DFT results

When BiTlFr2I6 in #225 is calculated with r²SCAN+rVV10, the volume per atom is 49.6 Å3/atom.